mTASK predicts that InSnO3 [P-31m, No. 162] has a median energy of the optical transitions of 8.251 eV.